Computed values

Rb₅KH₆ [C2/m] by r2SCAN+rVV10 => energy offset between the first and second valence bands 0.04 eV
NaLi2BiBr6 [R3] by r2SCAN+rVV10 => energy offset between the first and second valence bands 0.34 eV
Ga₂GeSe₆ [C2/c] by r2SCAN+rVV10 => energy offset between the first and second valence bands 0.17 eV
Na₂HPO₄ (disodium hydrogen phosphate) [P2₁/c] by r2SCAN => energy offset between the first and second valence bands 0.00 eV
RbTl₂LaCl₆ [R3] by r2SCAN+rVV10 => energy offset between the first and second valence bands 0.18 eV
Sr₂H₂Po [I4/mmm] by r2SCAN => energy offset between the first and second valence bands 0.72 eV
Ge2As2O7 [P-1] by r2SCAN => energy offset between the first and second valence bands 0.00 eV
Ho₂SiO₄Se [Pbcm] by r2SCAN => energy offset between the first and second valence bands 0.00 eV
RbTiBr₅ [Imm2] by r2SCAN+rVV10 => energy offset between the first and second valence bands 0.14 eV
ordered Cd₀.₅Zn₀.₅Se [P3m1] by r2SCAN+rVV10 => energy offset between the first and second valence bands 0.00 eV
Br2F5 [P-1] by r2SCAN+rVV10 => energy offset between the first and second valence bands 0.08 eV
La2ZrN2Se2 [I4/mmm] by r2SCAN => energy offset between the first and second valence bands 0.00 eV